Simulation summary

formula, space group, system, functional, remark, result, expt.
Ta20Ir3Ga7, Pm, -, DFT (r2SCAN), -, magnetization M 0.0 μB per atom, -
cubic double perovskite strontium nickel tungstate, -, -, r2SCAN+U shifted to the HSE06 gap, -, RI (long-wavelength limit) 2.13; electronic part of the relative permittivity (εel) 4.55; n(589 nm) 2.20; Abbe number Vd 24; threshold energy for direct absorption of 1 per micrometer 4.56 eV; calculated absorption threshold measured from the band-gap energy 0.05 eV, -
Cr2Co, I4/mmm, "Mn substituting for Co, 1 in 9", DFT-PBEsol, -, substitution energy E_sub 0.5 eV, -
Sr2Si2Se5, P21/c, -, hybrid DFT (HSE06), -, calculated Eg (direct) 3.01 eV; calculated band gap with SOC 2.83 eV, -
Na2Ti(BO3)2, C2/m, -, DFT (r2SCAN), -, distance to the convex hull 8 meV/atom; E_coh 5.98 eV/atom; D_calc 3.12 g/cm³, -
sodium magnesium hydride, Pnma, -, DFT (r2SCAN), -, electron occupation of the 1s subshell per hydrogen atom 1.7; occupied H 1s band center relative to the valence band maximum -1.99 eV, -
MnAl2Se2S2, C2, 300 K, DFT (r2SCAN), -, percentage ratio of third-order to harmonic forces under classical thermal sampling 19; four-phonon percentage of the total scattering rate of heat-carrying phonons 9; percentage of lattice thermal conductivity from wave-like tunnelling 1, -
V2WSi6, C222, -, DFT (r2SCAN), -, electronic density of states at the Fermi level N(EF) 0.37 per eV per atom, -
Na2ZnPo2, Ibam, -, r2SCAN+rVV10, -, principal component of the electric field gradient at the sodium site -0.39 ×10²¹ V/m²; quadrupole asymmetry parameter for sodium 0.64; absolute value of the nuclear quadrupole coupling constant of sodium 0.971 MHz; highest ν_NQR(Na) 0.518 MHz; principal component of the electric field gradient at the zinc site 0.69 ×10²¹ V/m²; quadrupole asymmetry parameter for zinc 0.52, -
LaIn3, P63/mmc, -, DFT (r2SCAN), -, interband ε2 at 0.5 eV 84; interband ε2 at 0.75 eV 74; interband ε2 at 1 eV 65; interband ε2 at 1.25 eV 56; interband ε2 at 1.5 eV 39; interband ε2 at 2 eV 21, -
Sr4Mg3, P6/mmm, -, DFT (r2SCAN), -, principal component of the electric field gradient at the magnesium site -0.63 ×10²¹ V/m²; quadrupole asymmetry parameter for magnesium 0.61; absolute value of the nuclear quadrupole coupling constant of magnesium 3.04 MHz; highest ν_NQR(Mg) 0.856 MHz, -
Cu2S2O7, C2/c, -, DFT (r2SCAN), -, electron occupation of the 3d subshell per copper atom 9.7; occupied Cu 3d band center relative to the valence band maximum -0.83 eV; electron occupation of the 3p subshell per sulfur atom 1.2; occupied S 3p band center relative to the valence band maximum -8.72 eV; electron occupation of the 2p subshell per oxygen atom 4.7; occupied O 2p band center relative to the valence band maximum -5.85 eV, -
lithium borocarbide, P63/mmc, 600 K, DFT (r2SCAN), -, frequency ω at which the normalized cumulative κL reaches 50% 460 cm^-1; frequency ω at which the normalized cumulative κL reaches 90% 899 cm^-1, -
olivine magnesium manganese silicate, -, -, r2SCAN+U, -, distance to the convex hull 0.0 meV/atom; D_calc 3.68 g/cm³, -
CuVS2, P63/mmc, -, DFT (r2SCAN), -, average Bader volume of Cu 17.0 Å^3; average Bader volume of V 9.3 Å^3; average Bader volume of S 19.7 Å^3, -
HgCd3Te4, P-4m2, -, r2SCAN and r2SCAN+rVV10, -, refractive index for light polarized perpendicular to the c axis 2.970; index of refraction for c-polarized light 2.938, -
zirconium(IV) nitride, Fd-3m, -, hybrid DFT (HSE06), -, electronic part of the relative permittivity (εel) 7.94; refractive index 2.82; Δn 0.000; below-bandgap Fresnel reflectance 0.227; electronic polarizability αe 15.9 Å³ per formula unit, Zr3N4 (phase not stated): refractive index 3.2
Bi3In5S12, C2/m, -, r2SCAN with HSE06 band edges, -, p-type doping limit above the VBM 0.97 eV; n-type pinning energy below the conduction band minimum 0.38 eV, -
NaSrRhF6, P312, -, PET-MAD-S 1.6 (machine-learned potential), -, frequency of the lowest Γ-point optical mode (negative values denote imaginary frequencies) 50.23 cm^-1, -
BaV2F6, P-31m, -, r2SCAN+U, -, electron eff. mass (ab plane) 0.56 m0; c-axis electron effective mass 0.59 m0, -
Ca2P2S6, R-3, -, r2SCAN+rVV10, -, C15 3.8 GPa, -
monoclinic Ga2S3, Cc, -, DFT (r2SCAN), -, D_calc 3.58 g/cm³; energy above the convex hull of competing phases -31 meV/atom; E_coh 3.72 eV/atom, "density 3.65 g/cm³ (298 K), cohesive energy 3.92 eV per atom (heats of formation)"
La3Ga3Al2, Cmcm, -, DFT (r2SCAN), -, average Bader volume of La 25.7 Å^3; average Bader volume of Ga 29.9 Å^3; average Bader volume of Al 19.0 Å^3, -
Mg4SnN4, P-1, -, DFT (r2SCAN), -, C44 57.0 GPa; C55 57.6 GPa; C66 78.9 GPa; C14 -0.2 GPa; C15 -1.4 GPa; C16 -18.2 GPa, -
Y3TiO, Pm-3m, -, hybrid DFT (HSE06), doubtful, largest atomic spin magnetic moment 1.472 μ_B, -
fluorcaphite (SrCa4(PO4)3F), -, -, hybrid DFT (HSE06), -, calculated Eg (direct) 7.51 eV, -
Ag2RhF8, C2/m, -, r2SCAN shifted to the HSE06 gap, -, calculated absorption threshold measured from the band-gap energy 0.18 eV; threshold energy for direct absorption of 10 per micrometer 1.98 eV; ideal solar cell efficiency for a 0.5 μm thick absorber with direct absorption only 22.9 %, -
Ba2ZnSb, Amm2, -, r2SCAN+rVV10, -, principal component of the electric field gradient at the zinc site -1.76 ×10²¹ V/m²; quadrupole asymmetry parameter for zinc 0.45; absolute value of the nuclear quadrupole coupling constant of zinc 5.19 MHz; highest ν_NQR(Zn) 1.50 MHz; principal component of the electric field gradient at the antimony site -11.0 ×10²¹ V/m²; quadrupole asymmetry parameter for antimony 0.52, -
Cs2TlMo3F12, C2/m, -, r2SCAN+U shifted to the HSE06 gap, -, principal index of refraction at λ = 589 nm with vibration direction 50° from c 1.62; refractive index n along [010] at λ = 589 nm 1.62; 589 nm refractive index along an indicatrix axis inclined at 13° to a 1.66, -
Na2FeSnO4, P2/m, -, r2SCAN+U, -, nearest-neighbour Sn–O distance 2.06 Å; nearest-neighbour Fe–O distance 2.14 Å; nearest-neighbour Na–O distance 2.33 Å, -
U3Co3Sb4, I-43d, -, DFT (r2SCAN), -, DOS at EF with SOC 0.53 per eV per atom, -
Mg3Nb2O8, C2/m, -, DSH, -, calculated widest gap in the density of states around EF 7.661 eV; calculated energy gap between occupied and unoccupied states 7.661 eV, -